- ordered Mg₀.₅Cd₀.₅Te₀.₅Se₀.₅ [R3m], missing Te atom: r2SCAN+rVV10 with HSE06 band edges transition level above valence band (+2/0) 0.30 eV, transition level below conduction band (+2/0) 1.53 eV
- H4 K2 Mg1 [I4/mmm], Mg self-interstitial: r2SCAN with HSE06 band edges (remark: further charges may be stable) transition level above valence band (+2/+1) 2.86 eV, transition level below conduction band (+2/+1) 1.65 eV, transition level above valence band (+1/0) 3.23 eV, transition level below conduction band (+1/0) 1.28 eV